cubic HfZrRhPd [F4̄3m, No. 216] by r2SCAN meta-GGA → hafnium 5d density of states at the Fermi energy per eV per hafnium atom 0.90, zirconium 4d density of states at the Fermi energy per eV per zirconium atom 1.08, rhodium 4d density of states at the Fermi energy per eV per rhodium atom 0.52, palladium 4d density of states at the Fermi energy per eV per palladium atom 0.31
orthorhombic CsCu₂TaTe₂S₂ [Ama2, No. 40] by r2SCAN+rVV10, with faces that a learned potential relaxed and DFT didn't → 5 nm particle formation energy from slabs optimized with a machine learning potential rather than DFT -0.703 eV atom⁻¹
wollastonite-type CaGeO₃ by r2SCAN meta-GGA → calculated E_P at the smallest direct gap 0.52 eV
monoclinic CoAuF₅ [C2/c, No. 15] by r2SCAN+U → mass density 5.91 g/cm3, formation enthalpy with spin-orbit coupling -1.711 eV atom⁻¹
triclinic CsH₃P₂O₇·H₂O [P1̄, No. 2] by r2SCAN + SOC → VB spin splitting 0.00 meV, linear-in-k valence-band spin-splitting parameter 0.00 eV Å, spin-orbit-induced spin splitting in the conduction band 0.00 meV, k-linear conduction-band spin-splitting coefficient 0.00 eV Å
monoclinic ScCmGe₂O₇ [C2, No. 5] by r2SCAN meta-GGA → E_above_hull 5 meV/atom, cohesive energy 5.95 eV atom⁻¹, mass density 6.17 g/cm3, net magnetic moment 7 μB per formula unit, formation enthalpy with spin-orbit coupling -2.716 eV atom⁻¹
Sr6IrAu [C2/m] by r2SCAN+rVV10 → intensity reflection coefficient at 450 nm 47 %, intensity reflection coefficient at 550 nm 55 %, intensity reflection coefficient at 633 nm 57 %, intensity reflection coefficient at 650 nm 57 %
trigonal BaMnMoO₆ [P312, No. 149] by r2SCAN+U and HSE06 → frequency ω of the strongest infrared-active mode 442 cm⁻¹, integrated intensity of the strongest infrared absorption band 6831 km/mol, infrared intensity sum 10512 km/mol, largest ω_LO among the polar modes 744 cm⁻¹
rhombohedral K₂Sn(OH)₆ [R3̄, No. 148] by r2SCAN meta-GGA → static k value 6
orthorhombic K₂NiVSe₄ [Fddd, No. 70] by r2SCAN+rVV10 → m*_DOS (electrons) 6.3 m₀, electron effective density of states (Nc) at 300 K 4e+20 cm^-3, energy distance to the next-lowest conduction band with the same spin orientation 0.41 eV, m_h* 5.0 m₀, density of states effective mass of holes 7.2 m₀, N_v at 300 K 4.9e+20 cm^-3
orthorhombic SrInI₃ [Cmcm, No. 63], (041) face by r2SCAN+rVV10 (remark: perhaps lowered by a distortion) → γ_surf 0.2 J/m²
rhombohedral Na₃Li₃MgCl₈ [R3̄m, No. 166] by r2SCAN meta-GGA → electron effective mass in the ab plane 0.45 m₀, conduction-band effective mass along c 0.42 m₀